## BeZnP4 (space group P43), (110) surface
the study of adsorption in HSE06+D4 (starting from r²SCAN's structures) results
adsorption energy of CO by HSE06+D4: -0.97 eV